PBE run on BaIrO3 [Pm-3m] finished: local spin moment on Ir = 0.00 μB